When cesium manganese chloride (CsMnCl₃) (Pm3̄m) is calculated with r²SCAN+U+rVV10 shifted to the HSE06 gap, the onset of direct absorption at 10 per μm is 5.71 eV, the direct absorption at 589 nm is 0.00 per μm and the efficiency of an ideal solar cell 0.5 μm thick by direct absorption is 0.0 %.
We ran r²SCAN shifted to the HSE06 gap on CsBaRhH₆ (F4̄3m) and found that its onset of direct absorption at 10 per μm is 4.82 eV, its direct absorption at 589 nm is 0.00 per μm and its efficiency of an ideal solar cell 0.5 μm thick by direct absorption is 0.0 %.